According to r²SCAN, cubic Sc2Ti6N in Fm-3m (+1.5% strain applied along the [001] axis) has a density of states within about 0.2 eV of the Fermi level of 1.212 states/eV per atom, an energy relative to the unstrained cell of 0.561 meV/atom and a uniaxial stress, positive in tension of 0.716 GPa. At the r²SCAN level, double perovskite Sr2YRuO6 shows a field gradient Vzz (Ru) of 0.50 ×10²¹ V/m², a field gradient's asymmetry (Ru) of 0.94, a quadrupole coupling size (Ru) of 5.56 MHz and a highest NQR line (Ru) of 1.49 MHz. At the r2SCAN+rVV10 level, cubic CuV2Te4 in Fd-3m shows a plasma frequency of 2.21 eV, a rms Fermi velocity of 3.04 ×10⁵ m/s, a resistivity times mean free path of 37.8 ×10⁻¹⁶ Ω m² and a spin polarisation of current of -53 %. At the HSEsol level, Al5P4Sb in R3m (+1% biaxial strain in the (0001) plane) shows a theoretical smallest direct gap of 1.314 eV. According to HSE06, 2H-LiTaSe2 in P63/mmc has a theoretical least direct gap of 1.88 eV, a density of 8.08 g/cm³ and an energy above competing phases of -20 meV/atom. At the r²SCAN level, rhombohedral Ta6Co6Si in R-3m shows a bulk modulus of 253 GPa. According to r²SCAN, monoclinic CoRhIr2 in Cm has a states at the Fermi level per eV per atom of its element (Co 3d) of 1.14, a states at the Fermi level per eV per atom of its element (Rh 4d) of 0.76 and a states at the Fermi level per eV per atom of its element (Ir 5d) of 0.72. According to r²SCAN, orthorhombic Sr3Ga4Sn4 in Immm has a resistivity times mean free path along worst axis of 154 ×10⁻¹⁶ Ω m². According to r2SCAN+rVV10, Hf0.72Al0.2La0.08O1.86 glass (remark: a learned potential made the glass) has a density of 8.196 g/cm³, a Young's modulus of 145.770 GPa, a mean coordination of the cations of 6.080, a mean bond length of 2.105 Å and a formation energy of -3.642 eV/atom. According to r2SCAN+rVV10 with HSE06 band edges, a potassium vacancy defect in orthorhombic K3Na2SnP3 in Cmce (16g (0.17, 0.23, 0.82)) (remark: further charges may be stable) has a zero phonon line (electron capture at charge 0) of 1.33 eV, a relaxation energy (electron capture at charge 0) of 0.33 eV, a mean phonon energy (electron capture at charge 0) of 23 meV, a lower bound on the Huang Rhys factor (electron capture at charge 0) of 13.9, a classical barrier to nonradiative capture (electron capture at charge 0) of 0.78 eV and an emission peak if radiative (electron capture at charge 0) of 1.00 eV. According to r2SCAN+U, Na4UMo4O16 in I41/a has a highest phonon frequency of 959 cm-1, a highest longitudinal phonon frequency at gamma of 954 cm-1, a mean phonon frequency of 354 cm-1, a Debye temperature of the mean phonon frequency of 679 K, a widest phonon gap of 257 cm-1 and a zero point energy of 65.8 meV/atom. At the r2SCAN+rVV10 level, monoclinic HfTiPtS6 in Cm shows a mean distance from the Ti site to its 6 nearest neighbours of 2.438 Å. According to r²SCAN, monoclinic Lu5Te7 in C2/m has a formation energy of -1.46 eV per atom. At the r2SCAN+rVV10 level, TlTcH2Cl8 in C2/m shows a nearest neighbours (H–Cl) of 1.33 Å, a nearest neighbours (Tc–Cl) of 2.34 Å and a nearest neighbours (Tl–Cl) of 2.76 Å. According to r2SCAN+rVV10 with HSE06 band edges, Ibam Ba2ZnAs2(010) on C2/c GdNbO4(110) (remark: 4f levels left out) has a valence offset (film less substrate) of 3.37 eV and a conduction offset (film less substrate) of -0.696 eV. According to r2SCAN+rVV10, triclinic NbSe2Cl2 in P-1 has an electron effective mass of 1.50 electron masses.